| compound | space group | method | remark | result |
|---|---|---|---|---|
| SeF₄ | P2₁2₁2₁ | r2SCAN+rVV10 | - | compression modulus 13 GPa |
| zirconium indium nitride Zr₆In₂N | Fm3̄m | r2SCAN | - | μ_0M_s 0.063 T; spin polarization at the Fermi level -68 % |
| Cs₂CoSiO₄ | Cmc2₁ | r2SCAN+U shifted to the HSE06 gap | - | E_onset (direct absorption, α = 1/μm) 4.57 eV; calculated absorption onset energy minus bandgap 0.15 eV; E_onset (direct absorption, α = 10/μm) 5.29 eV; direct-transition absorption coefficient α(589 nm) 0.00 per μm; η_max of an ideal 0.5 μm thick solar cell (direct transitions only) 0.0 % |
| Mg-Zn-Al compound MgZn₂Al₂ | I4/mmm | r2SCAN | - | volume-normalized absorption cross section of a small nanosphere in water (400–700 nm) 6.1 μm²/μm³; volume-normalized absorption cross section of a small nanosphere in water (700–1350 nm) 3.6 μm²/μm³ |
| CH₅N₇O₃ | C2/c | r2SCAN + spin-orbit coupling | - | SOC-corrected r2SCAN band gap 3.88 eV |
| amorphous Hf46Al44La5Si5 oxynitride with 5% N | - | r2SCAN+rVV10 | a learned potential made the glass | mass density 6.66 g/cm^3 |
| bismuth niobium oxide BiNbO₄ | C2 | r2SCAN shifted to the HSE06 gap + spin-orbit coupling | - | n (E ∥ b, λ = 589 nm) 2.21; principal index of refraction at λ = 589 nm with vibration direction 25° from c 2.23; refractive index at 589 nm in a direction 46° from the a axis 2.54 |
| actinium aluminum osmium oxide AcAlOsO₆ | P312 | r2SCAN | - | formation energy relative to the convex hull 20 meV atom⁻¹; cohesive energy (E_coh) 6.08 eV atom⁻¹; ρ 7.47 g/cm^3; heat of formation with spin-orbit effects included -2.494 eV atom⁻¹ |